{"compound": "CuAu-ordered GaAlN2", "space_group": "P-4m2", "method": "harmonic phonons in HSE06 (as a correction to r2SCAN's)", "heat capacity at 298 K in the harmonic approximation (HSE06) [J/(mol K)]": 64.4, "upper edge divided by lower edge of the lowest-frequency gap in the HSE06 phonon spectrum (set to 1 without a gap)": 1.15, "maximum HSE06 phonon frequency at Γ (no NAC) [cm-1]": 716, "minimum phonon frequency ω_min from the HSE06 hybrid functional (negative if imaginary, otherwise 0) [cm-1]": 0, "HSE06 frequency of the softest zone-centre optic mode (negative when imaginary) [cm-1]": 266, "mean phonon wavenumber at the HSE06 level [cm-1]": 479}